First-principles data

When Cu2CdGeSe3S [Cm] is calculated with AMSET without the carriers' screening of phonons (r²SCAN's bands fitted to HSE06's, with spin-orbit coupling), the Fröhlich scattering fraction for electrons in the impurity-free crystal at 300 K is 96 %, the n-type power factor anisotropy at 300 K (AMSET, best-axis peak over worst-axis value at the same doping) is 1.1, the AMSET power factor at 300 K and optimal electron doping along the most favourable axis is 6.6 μW/(cm K²), the σ (AMSET, n_e = 10¹⁹ cm⁻³, T = 300 K) is 694 S/cm and the AMSET carrier mobility at an n-type doping level of 10¹⁹ cm⁻³ and T = 300 K is 433 cm² V⁻¹ s⁻¹.